DFT results

1. ZnTi2Sn2O7 [C2/c]: r2SCAN+rVV10 mean Bader charge (Zn) 1.34 e, mean Bader charge (Ti) 2.22 e, mean Bader charge (Sn) 1.44 e, mean Bader charge (O) -1.24 e
2. ZnHgAs$_2$P$_2$ [P222$_1$], superlattice period 2 + 2: PBEsol formation energy 0.00 eV/atom
3. cubic antiperovskite Na$_3$TeH: rVV10 shear modulus (Hill average) 18.42 GPa, Young's modulus (Hill average) 44.52 GPa, elastic constant C11 48.28 GPa, elastic constant C12 14.02 GPa, elastic constant C44 19.34 GPa, Poisson's ratio (Hill average) 0.208
4. Sr$_3$Au$_2$Sn [P4/mmm]: r2SCAN colour CIELAB (L*) 78, colour CIELAB (a*) 3, colour CIELAB (b*) 18, colour CIELAB (C*) 18
5. BaSrRhSi [R3m]: r2SCAN density of states within about 0.2 eV of the Fermi level 0.901 states/eV per atom
6. double perovskite Lu$_2$NiMnO$_6$: r2SCAN+U and HSE06 highest polar longitudinal frequency 695 cm-1
7. UBiSb [P4/nmm]: r2SCAN+rVV10 sizes of spin moments (with spin-orbit coupling, U) 2.21 μB
8. LaPdP [P6$_3$/mmc]: HSE06 + spin-orbit coupling undoped Seebeck coefficient (a, 300 K) -7 μV/K, undoped Seebeck coefficient (a, 900 K) -1 μV/K, undoped Seebeck coefficient (c, 300 K) -4 μV/K, undoped Seebeck coefficient (c, 600 K) -19 μV/K, undoped Seebeck coefficient (c, 900 K) -48 μV/K